DFT results

Calculations on Ti2Fe2RhNiAl2 (P-4m2) with HSE06 hybrid DFT (remark: doubtful) yield a density of states within about 0.2 eV of the Fermi level of 0.349 states/eV per atom.
With r2SCAN meta-GGA, we obtain for Ti₄SiN₃ (#194) a calculated band gap of 0.00 eV.
Calculations on Rb₂NiMnSe₄ (#70) with r2SCAN+rVV10 yield a states at the Fermi level of 0.37 per eV per atom.
With r2SCAN with HSE06 band edges, we obtain for the Tb/AlAs(001) contact (remark: this method failed a lab check: a barrier's change between two contacts on one III–V crystal; this method failed a lab check: a barrier's change between two nitrides or other such compounds on Si or Ge; 4f levels left out) an electron barrier of 0.516 eV and a hole barrier of 1.48 eV.
Calculations on Sc₄ZrNi (#123) with r2SCAN meta-GGA yield an interband ε2 (0.5 eV) of 67, an interband ε2 (0.75 eV) of 51, an interband ε2 (1 eV) of 37, an interband ε2 (1.25 eV) of 23, an interband ε2 (1.5 eV) of 17 and an interband ε2 (2 eV) of 11.
Calculations on a cobalt dopant on a boron site (4-fold site) in MgB₄ (#62) (1 out of 32) with M08-HX yield a calculated widest gap near the Fermi level of 2.482 eV and a calculated gap between filled and empty levels of 2.482 eV.
Calculations on GdSI (#59) with r2SCAN+rVV10 yield a mean Bader basin volume (Gd) of 17.3 Å³, a mean Bader basin volume (S) of 32.8 Å³ and a mean Bader basin volume (I) of 53.8 Å³.
With WC, we obtain for L21 TaNi₂Al a lowest optical phonon at the zone centre (negative if imaginary) of 120.5 cm⁻¹.
Calculations on LaSeCl (#62) with r2SCAN meta-GGA yield a volume of 25.5 Å³ per atom.
Calculations on Al₂BAs₃ (#44) with DFT (PBEsol) yield a calculated smallest direct gap of 0.909 eV.
With HSE06 hybrid DFT, we obtain for Al₈As₃N₅ (#119) (remark: doubtful: it includes the strain energy of another functional's geometry) a formation energy of -0.71 eV per atom.
Calculations on CNSOF₅ (#62) with r2SCAN+rVV10 yield a bulk modulus of 12 GPa.
Calculations on the (100) surface of CsOH·3H2O (P21/c) (ending in half a plane of H over half a plane of O, half a plane of H and 2 H) with r2SCAN+rVV10 yield an outer atoms move out from slab middle (H) of -0.04 Å.
Calculations on defect antifluorite Li₅FeO₄ with r2SCAN+U yield an electrons per atom (filled shells, Fe 3d) of 5.8, a band centre from the valence band top (filled shells, Fe 3d) of -4.81 eV, an electrons per atom (filled shells, O 2p) of 5.4 and a band centre from the valence band top (filled shells, O 2p) of -1.95 eV.
With r2SCAN+rVV10, we obtain for CsRb₂BiBr₆ (#14) an electrons per atom (filled shells, Bi 6p) of 2.0, an electrons per atom (filled shells, Br 4p) of 5.6 and a band centre from the valence band top (filled shells, Br 4p) of -1.10 eV.
Calculations on double perovskite Ba₂ZnMoO₆ with HSE06 hybrid DFT yield a calculated least direct gap of 3.68 eV.